Computed values

The (001) face of UPt3Ge (P4mm) was studied in DFT (r2SCAN) (remark: on the U side of (001), nearest to Pt and U), where its r2SCAN dissociative adsorption energy of CH4 (adjacent fragments) equals 0.21 eV.

KNa2PO4 (I-42m) was studied in r²SCAN+rVV10, where its average volume per atom equals 14 Å³/atom.

Within r²SCAN+U, perovskite KNiF3 is found to have a ΔH_f of -2.7 eV per atom.

rock-salt CaSe (at p = 1.5 GPa) was studied in optB88-vdW, where its m_e* equals 0.39 mₑ.

Within DFT (PBEsol), TiWO5 (Pmn21) (+1% biaxial strain in the (001) plane, other dimensions held) is found to have a mean nearest-neighbour distance of 1.814 Å, a d_min(O–first shell) of 1.698 Å and a d_max from O to its first coordination shell of 2.010 Å.

W3CoB (Cmcm) was studied in DFT (r2SCAN), where its modulus of elasticity in shear equals 120 GPa and its Young's modulus E equals 316 GPa.

Within DFT (PBEsol), ordered Zr0.5Hf0.5O2 (I41/a) is found to have a C33 of 324.1 GPa, a C44 of 31.58 GPa, an isotropic Poisson ratio (VRH) of 0.330, a longitudinal wave velocity of the polycrystalline aggregate of 5.958 km s⁻¹, an aggregate shear-wave velocity V_S of 3.001 km s⁻¹ and a Debye characteristic temperature from elastic data of 451.3 K.

Rb2AgPdCl5 (P4/mmm) was studied in DFT (r2SCAN), where its ΔH_f equals -1.4 eV per atom.